Cs3Na3CdCl8 [R-3m] | r²SCAN + spin-orbit coupling | valence spin splitting: 0.00 meV | valence spin splitting coefficient α: 0.00 eV Å | conduction spin splitting: 0.00 meV | conduction spin splitting coefficient α: 0.00 eV Å